Calculated properties

ZnO (Immm); DFT (r2SCAN); unit cell volume 217.2 Å³; number of formula units Z 10
SiZrO4 (P-4m2, No. 115); DFT-PBE; cell volume (6 atoms) 63.50 Å³; volume per atom 10.58 Å³
Ta5WRu6 (Immm, No. 71); DFT-PBEsol; unit cell volume (Z = 2) 368.3 Å³
TaCo4Ga3 (I4/mmm); r²SCAN+rVV10; cell volume 194.8 Å³; number of atoms in the cell 16
Ta2Cu (P21/m); PET-MAD-S 1.6 (machine-learned potential); unit-cell volume 95.55 Å³; number of atoms in the cell 6
La3Pd12Ga (P4/mmm, No. 123); DFT (r2SCAN); cell volume (16 atoms) 281.8 Å³
beryllium telluride (BeTe) (F-43m, No. 216); r²SCAN+rVV10; unit cell volume (8 atoms) 179.3 Å³; volume per atom 22.41 Å³
Zr4TeSe3 (I4mm, No. 107); rVV10; unit cell volume 368.6 Å³; number of formula units Z 2
BiCsSe2 (R-3m, No. 166); PET-OMat-S (machine-learned potential); cell volume V (hexagonal axes, 12 atoms) 420.1 Å³; volume per atom 35.01 Å³
hcp metallic silver; SCC-DFTB (tight binding); unit-cell volume 38.54 Å³; number of atoms in the cell 2
Y4Th2Zr3O14Cl2F2 (P-3m1, No. 164); r²SCAN+rVV10; unit cell volume (Z = 1) 381.0 Å³; volume per atom 14.11 Å³
Ge2AsTe (R-3m, No. 166); r²SCAN+rVV10; unit-cell volume (hexagonal axes, Z = 6) 609.8 Å³